Calculated properties

[SevenNet-l3i5 (machine-learned potential)] Eu2SeTe [R-3m]: volume of the unit cell (hexagonal axes, 12 atoms) = 389.1 Å³, volume per atom = 32.43 Å³
[LAK] Ba2O2SnTe2 [P21/m]: volume of the unit cell (14 atoms) = 475.6 Å³
[DFT-LDA] Mo3Ta5 [R32]: volume of the unit cell (hexagonal axes, Z = 3) = 402.5 Å³
[DFT (PBEsol)] HgMg3STe3 [P3m1]: volume of the unit cell = 246.0 Å³, number of formula units Z = 1
[SevenNet-l3i5+D3(BJ) (machine-learned potential)] GeO2 [R32]: volume of the unit cell (hexagonal axes, 27 atoms) = 512.8 Å³
[DFT (r2SCAN)] Cr4Se8Sn [R-3m]: volume of the unit cell (hexagonal axes) = 902.5 Å³, number of formula units Z = 3
[AM05] Mo2Mn3Co [R-3m]: volume of the unit cell (hexagonal axes) = 213.7 Å³, number of atoms in the cell = 18
[PET-MAD-S 1.6+D3(BJ) (machine-learned potential)] Cu2O2Sr [I41/amd]: volume of the unit cell (Z = 4) = 286.3 Å³
[DFT (r2SCAN)] AlPtSc [Pnma]: volume of the unit cell = 209.5 Å³, number of formula units Z = 4
[DFT (PBEsol)] Ca2Ge3O8 [C2/m]: volume of the unit cell (26 atoms) = 302.8 Å³, volume per atom = 11.65 Å³
[r2SCAN+rVV10] Al7InO48Si16 [P1]: volume of the unit cell = 880.6 Å³, number of formula units Z = 1
[DFT (PBEsol)] Co3Fe2Mn [P4/mmm]: volume of the unit cell (6 atoms) = 66.73 Å³
[DFT (r2SCAN)] BiIn4Pd4Sb3 [P-43m]: volume of the unit cell (12 atoms) = 276.7 Å³
[DFT (r2SCAN)] Ag2BaS4Sn [I222]: volume of the unit cell = 406.4 Å³, number of formula units Z = 2
[DFT (r2SCAN)] InO5RhTi [Cc]: volume of the unit cell (32 atoms) = 364.2 Å³, volume per atom = 11.38 Å³
[r2SCAN+rVV10] KSe4SrTa [P21/m]: volume of the unit cell (Z = 2) = 434.8 Å³
[PBE+D3(BJ)] CdCl2-type I2Ni (remark: not the ground state): volume of the unit cell (hexagonal axes) = 255.3 Å³, number of formula units Z = 3
[DFT (r2SCAN)] La3Pt2Sn3 [P-6]: volume of the unit cell = 212.4 Å³, number of formula units Z = 1
[r2SCAN+rVV10] ordered CdSiAs1.5P0.5 [C2]: volume of the unit cell = 367.5 Å³, number of atoms in the cell = 16
[EAM (force field)] Ni3Ag2Cu2 [C2/m]: volume of the unit cell (14 atoms) = 187.3 Å³
[DFT (r2SCAN)] As2O3 [Cc]: volume of the unit cell = 340.2 Å³, number of formula units Z = 4
[DFT (r2SCAN)] Dy2V2O7 [Fd-3m]: volume of the unit cell (Z = 8) = 996.2 Å³
[DFT (PBE)] Zr2NbN3 [I4/mmm]: volume of the unit cell (Z = 2) = 140.3 Å³, volume per atom = 11.69 Å³
[DFT (PBEsol)] YLuPt2Sb2 [P-4m2]: volume of the unit cell (Z = 1) = 136.7 Å³